1. ordered PbS0.25Se0.5Te0.25 in P4mm: DFT (r2SCAN) volume of the unit cell (8 atoms) 245.1 Å³, volume per atom 30.63 Å³